Task: estimate the r2SCAN result for Li₄Ga₃Si₃O₁₂Cl in P4̄3n (evaluated at temperature T = 600 K).
Answer: 50% quantile of the κ_L-weighted phonon frequency distribution for a 100 nm grain size 60 cm-1 and 90% quantile of the κ_L-weighted phonon frequency distribution for a 100 nm grain size 101 cm-1

Task: estimate the r2SCAN with HSE06 band edges result for Sb on Sn's site in BaZn3Sn4O12 in Im-3 (in the growth that favours it most) (remark: further charges may be stable).
Answer: E_f(q = +1, E_F = E_VBM) -2.80 eV